KEuS2O8 in P-3m1
functional: DFT (r2SCAN)
energy above hull: 44 meV/atom
cohesive energy: 4.72 eV/atom
density: 3.18 g/cm³

BaLu2Se4 in Pnma
functional: r2SCAN+rVV10
formation energy: -2.25 eV/atom